Computed values

Calculations on the CeCoIn5 (100) surface (space group #123) (terminated by 3 In, with CeCoIn2 beneath) with r²SCAN yield a work function of 4.32 eV.

With r²SCAN, we obtain for the La2Pt (011) surface (space group #62) a work function of 2.58 eV.

With r²SCAN, we obtain for the (001) surface of Y3Ni2Ge3 (space group Cmcm) (ending in Y over Ni) a work function of 2.80 eV.

With r²SCAN, we obtain for the LaPd2Al3 (11-21) surface (space group #191) a work function of 3.86 eV.

Calculations on the La4Au3Ge (011) surface (space group #25) (terminated by a half layer of Au, with La, La and Ge beneath) with r²SCAN yield a work function of 2.78 eV.

Calculations on the PrRh3B (111) surface (space group #221) (B-terminated, with PrRh3 beneath) with r²SCAN yield a work function of 4.40 eV.

Calculations on the dicobalt carbide (110) surface (space group #58) (12.2 Å thick) with DFT-LDA yield a work function of 4.22 eV.

With r²SCAN, we obtain for the Mo5Al22 (010) surface (space group #43) (Al-terminated, with Al, Al and Mo beneath) a work function of 4.23 eV.

With r²SCAN, we obtain for the TbNiGa (101) surface (space group #62) (spin-paired calculation) a work function of 2.99 eV.

Calculations on the RbBa4Sb3O (101) surface (space group #140) (terminated by a half layer of RbBa2, with Sb beneath) with r2SCAN+rVV10 yield a work function of 2.74 eV.

Calculations on the cubic perovskite ScRh3B (111) surface (terminated by a half layer of B, with ScRh3 beneath) with r²SCAN yield a work function of 4.81 eV.

With r2SCAN+D3(BJ), we obtain for the Ag2CuSnSe4 (100) surface (space group #121) (5.7 Å thick) a work function of 5.20 eV.